Computed values

With EAM (force field), we obtain for CoPt2Cu2 in R3m a volume of the unit cell (hexagonal axes) of 188.7 Å³ and a number of atoms in the cell of 15.
With SG4, we obtain for Ti2CO in I4_1/amd a volume of the unit cell (16 atoms) of 155.9 Å³ and a volume per atom of 9.741 Å³.
Calculations on Sc3FeIn3Ge2 in P-62m with DFT-r2SCAN yield a volume of the unit cell of 176.8 Å³, a number of formula units Z of 1 and a volume per atom of 19.64 Å³.
Calculations on L12 Pt3Fe with DFT-PBEsol yield a volume of the unit cell of 57.46 Å³ and a number of atoms in the cell of 4.
With EAM (force field), we obtain for Ag4Al in Immm a volume of the unit cell (10 atoms) of 169.1 Å³.
Calculations on Cd6Se3Te2S in P31m with PET-MAD-S 1.6 (machine-learned potential) yield a volume of the unit cell of 362.9 Å³ and a number of formula units Z of 1.
With DFT-PBEsol, we obtain for AlYSn2 in I4/mmm a volume of the unit cell of 183.2 Å³, a number of formula units Z of 2 and a volume per atom of 22.90 Å³.
With vdW-DF3-opt1, we obtain for Sr2SnSe3 in P-3m1 a volume of the unit cell of 173.2 Å³ and a number of atoms in the cell of 6.
Calculations on Sc8Ru2ZnCu in I4/mmm with DFT-PBEsol yield a volume of the unit cell (24 atoms) of 466.2 Å³.
Calculations on Ti2SiN in P6_3/mmc with PET-MAD-S 1.6 (machine-learned potential) yield a volume of the unit cell of 99.22 Å³, a number of formula units Z of 2 and a volume per atom of 12.40 Å³.
With DFT-PBEsol, we obtain for ReAlPb in P4/nmm a volume of the unit cell of 113.2 Å³ and a number of formula units Z of 2.
With DFT-PBE, we obtain for CrSO4·H2O in C2/c a volume of the unit cell (36 atoms) of 409.0 Å³ and a volume per atom of 11.36 Å³.
Calculations on Ga2B2P3Sb in R3m with DFT-PBEsol yield a volume of the unit cell (hexagonal axes, Z = 3) of 416.5 Å³.
With DFT-r2SCAN, we obtain for Zr4PdPt3Ge4 in P-43m a volume of the unit cell (12 atoms) of 233.9 Å³.
Calculations on K2MgF4 in I4/mmm with DFT-r2SCAN yield a volume of the unit cell (Z = 2) of 205.7 Å³.
Calculations on ZnB2O4 in C2/c with r²SCAN+rVV10 yield a volume of the unit cell (28 atoms) of 220.9 Å³.
Calculations on MgSnSe2 in P4/mmm with DFT-PBEsol yield a volume of the unit cell of 94.73 Å³, a number of atoms in the cell of 4 and a volume per atom of 23.68 Å³.
Calculations on BaSr2Pb3S6 in C2/m with MACE-MPA-0+D3(BJ) (machine-learned potential) yield a volume of the unit cell (24 atoms) of 659.0 Å³ and a volume per atom of 27.46 Å³.
With DFT-r2SCAN, we obtain for ilmenite NaSbO3 in R-3 a volume of the unit cell (hexagonal axes, Z = 6) of 388.8 Å³ and a volume per atom of 12.96 Å³.
Calculations on Gd2CuO4 in I4/mmm with r²SCAN+U yield a volume of the unit cell of 179.1 Å³ and a number of atoms in the cell of 14.
With DFT-r2SCAN, we obtain for Y2MoO5 in P-1 a volume of the unit cell (Z = 8) of 830.1 Å³.
Calculations on LaYAl2O6 in R32 with SevenNet-l3i5 (machine-learned potential) yield a volume of the unit cell (hexagonal axes, Z = 3) of 324.6 Å³.
Calculations on PbI2 in P2_1/c with r²SCAN+rVV10 yield a volume of the unit cell of 477.2 Å³, a number of formula units Z of 4 and a volume per atom of 39.77 Å³.
Calculations on ordered MgS0.5Se0.5 in Pmmn with PET-MAD-S 1.6 (machine-learned potential) yield a volume of the unit cell of 152.7 Å³ and a number of atoms in the cell of 8.